We ran DFT-PBEsol on trigonal LiTiTe2 in P-3m1, trigonal and found that its unit cell volume is 89.07 Å³ and its number of atoms in the cell is 4. When Hf3P2 in Pnma is calculated with DFT-r2SCAN, the unit cell volume is 358.0 Å³ and the number of atoms in the cell is 20. When orthorhombic KPS3 in Immm, orthorhombic is calculated with DFT (LDA), the unit cell volume (Z = 4) is 460.4 Å³. We ran r²SCAN+SOC on trigonal Nb4Ta3Mo2 in P-3m1, trigonal and found that its unit cell volume is 156.4 Å³ and its number of formula units Z is 1. When monoclinic Be2Si2P3Sb in C2, monoclinic is calculated with DFT-HSE06, the unit cell volume is 291.6 Å³ and the number of formula units Z is 2. We ran DFT (LDA) on monoclinic Bi2Si2O7 in C2/m, monoclinic and found that its unit cell volume is 296.5 Å³ and its number of atoms in the cell is 22. We ran DFT-PBE on rhombohedral ZnSn3S4 in R-3m, rhombohedral and found that its unit cell volume (hexagonal axes, 24 atoms) is 546.6 Å³. We ran DFT-r2SCAN on double perovskite Sr2AlTaO6 in Fm-3m, cubic and found that its unit cell volume is 472.4 Å³ and its number of atoms in the cell is 40. When monoclinic Sr2(OH)2IBr in Cm, monoclinic is calculated with DFT-r2SCAN, the unit cell volume is 361.4 Å³ and the number of formula units Z is 2. We ran DFT-HSE06 on Ge(BO3)Cl in P213 and found that its unit cell volume (24 atoms) is 500.4 Å³ and its volume per atom is 20.85 Å³. When orthorhombic ordered Sr0.5Ca0.5Ag in Amm2, orthorhombic is calculated with DFT-r2SCAN, the unit cell volume (8 atoms) is 234.0 Å³. We ran PET-MAD-S 1.6 (machine-learned potential) on cubic BaSiF6 in Fm-3m, cubic and found that its unit cell volume is 631.3 Å³ and its number of formula units Z is 4. We ran AM05 on trigonal Cu2GaAlO4 in P-3m1, trigonal and found that its unit cell volume is 83.58 Å³ and its number of formula units Z is 1. We ran DFT-PBE on tetragonal Tl2GeTe5 in I4/mcm, tetragonal and found that its unit cell volume (32 atoms) is 1096 Å³ and its volume per atom is 34.25 Å³. We ran DFT-r2SCAN on triclinic AlPOTeSe2 in P1, triclinic and found that its unit cell volume is 156.7 Å³ and its number of formula units Z is 1. We ran DFT-r2SCAN on orthorhombic SrMg2Ga in Cmcm, orthorhombic and found that its unit cell volume (Z = 4) is 423.4 Å³. When Ba2ScNbO6 in Pmm2 is calculated with DFT-PBE, the unit cell volume (Z = 1) is 144.5 Å³ and the volume per atom is 14.45 Å³. When monoclinic Y6ScAlN8 in C2/m, monoclinic is calculated with DFT (LDA), the unit cell volume is 412.1 Å³ and the number of formula units Z is 2. We ran SevenNet-0 (machine-learned potential) on cubic MnIrCoAl in F-43m, cubic and found that its unit cell volume is 208.5 Å³, its number of formula units Z is 4 and its volume per atom is 13.03 Å³. We ran PBEsol+D3 on tetragonal Ba2MgF6 in I4/mmm, tetragonal and found that its unit cell volume (Z = 2) is 260.6 Å³. When stishovite (SiO2) in P42/mnm is calculated with DFT (LDA), the unit cell volume is 45.63 Å³, the number of formula units Z is 2 and the volume per atom is 7.606 Å³. We ran PET-OMat-S (machine-learned potential) on hexagonal Mg3La3RuPd2 in P-62m, hexagonal and found that its unit cell volume (Z = 1) is 213.2 Å³ and its volume per atom is 23.69 Å³. We ran revTPSS on orthorhombic Zr6WRe2 in Cmcm, orthorhombic and found that its unit cell volume is 700.6 Å³ and its number of atoms in the cell is 36. When hexagonal HfTaCSb in P63mc, hexagonal is calculated with DFT (LDA), the unit cell volume (8 atoms) is 127.3 Å³.